VASP (HSE06 on PBE+U geometries) gives Ba in a 30 nm thick Ga18In18N36 layer an energy level above the valence-band maximum (VBM) of 1.116 eV, a capture barrier for electrons of 0.000740 eV, a log₁₀ of the SRH-limited carrier lifetime of -9.87 s and a base-10 logarithm of the internal quantum efficiency at 10 A·cm⁻² of -2.44 %.
VASP (PBE+U) predicts that the P dopant in AlN has an energy level above the valence-band maximum (VBM) of 0.5147 eV, a nonradiative hole capture barrier of 0.0217 eV, a T_peak (DLTS) of 256 K and a radiative electron capture rate constant of 5.82 10⁻¹³ cm³/s.
VASP (HSE06 on PBE+U geometries) predicts that Ga20In16N36:Sr (thickness 1000 nm, background doping 7e16 cm⁻³) has an energy level above the valence-band maximum (VBM) of 0.7863 eV, an open-circuit voltage of 1.26 V and a log10(J_dark) of -15.9 A/cm².
VASP (PBE+U) gives the As dopant in Ga34In2N36 an energy level above the valence-band maximum (VBM) of 0.2097 eV, a nonradiative hole capture barrier of 3.69e-05 eV and a log₁₀ of the hole capture constant c_p of -6.24 cm³/s.
VASP (PBE+U) predicts that Ca in a 10 nm thick Ga17In19N36 layer has an energy level above the valence-band maximum (VBM) of 0.4944 eV, a log₁₀ of the SRH-limited carrier lifetime of -6.73 s and a base-10 logarithm of the internal quantum efficiency at 10 A·cm⁻² of 1.76 %.
VASP (PBE) gives the Hg dopant in Al18Ga18N36 an energy level above the valence-band maximum (VBM) of 0.6697 eV, a nonradiative hole capture barrier of 0.505 eV and a radiative electron capture rate constant of 1.02 10⁻¹³ cm³/s.
VASP (PBE+U) predicts that the Ba dopant in Al11Ga25N36 has an energy level above the valence-band maximum (VBM) of 1.351 eV, a log₁₀ of the hole capture constant c_p of -9.98 cm³/s, a T_peak (DLTS) of 661 K and a radiative electron capture rate constant of 0.124 10⁻¹³ cm³/s.
HSE06 with charge correction, with the valence edge from PBE+U shifted to HSE06 predicts that Be–O in 10 nm of Ga17In19N36 has an energy level above the valence-band maximum (VBM) of 0.1658 eV.
VASP (PBE) gives Al5Ga12In19N36 (4 nm thick) with Li-O defects an energy level above the valence-band maximum (VBM) of 0.2820 eV, a log₁₀ of the SRH-limited carrier lifetime of -4.85 s and a η_int at 1000 A/cm² of 39.1 %.
VASP (HSE06 on PBE+U geometries) gives Be in a 15 nm thick Ga22In14N36 layer an energy level above the valence-band maximum (VBM) of 0.8458 eV, a capture barrier for electrons of 0.129 eV and a log₁₀ of the SRH-limited carrier lifetime of -9.08 s.
VASP (PBE+U) gives the Ge dopant in GaN an energy level above the valence-band maximum (VBM) of 1.640 eV, an optical emission energy E_em of 1.35 eV and a radiative electron capture rate constant of 0.164 10⁻¹³ cm³/s.
VASP (PBE+U) predicts that Ga18In18N36 (4 nm thick) with Sr-S defects has an energy level above the valence-band maximum (VBM) of 0.6791 eV and a η_int at 1000 A/cm² of 16.4 %.